We ran DFT-r2SCAN on Ba₂O₆PbSb (R3̄) and found that its least plasma energy over polarisations is 2.83 eV, its ratio of the second-greatest to the greatest of the three principal plasma energies is 1, its share of sunlight that a flat surface absorbs is 73 %, its transmittance of daylight through a film 200 nm thick is 30 %, its plasmonic quality −ε1/ε2 at 555 nm is 0.00 and its reflectance at 555 nm is 13 %. We ran DFT-r2SCAN on Bi₂F₁₀Sr₇ (I4/mmm) and found that its least plasma energy over polarisations is 0.00 eV, its ratio of the second-greatest to the greatest of the three principal plasma energies is 1, its share of sunlight that a flat surface absorbs is 51 %, its transmittance of daylight through a film 10 nm thick is 99 %, its plasmonic quality −ε1/ε2 at 633 nm is 0.00 and its reflectance at 633 nm is 60 %. When Ba₁₆NiSi₂₉Zn₂ (Pmm2) (wavelength: 633, thickness: 10) is calculated with r2SCAN+rVV10, the least plasma energy over polarisations is 1.45 eV, the ratio of the second-greatest to the greatest of the three principal plasma energies is 0.54, the reflectance at 633 nm is 42 %, the plasmonic quality −ε1/ε2 at 633 nm is 0.10, the lightness L* is 65 and the redness a* is 7. When Li2CuSn (F-43m) is calculated with DFT-r2SCAN, the least plasma energy over polarisations is 6.81 eV, the ratio of the second-greatest to the greatest of the three principal plasma energies is 1, the share of sunlight that a flat surface absorbs is 29 %, the transmittance of daylight through a film 10 nm thick is 88 %, the plasmonic quality −ε1/ε2 at 633 nm is 3.96 and the reflectance at 633 nm is 83 %.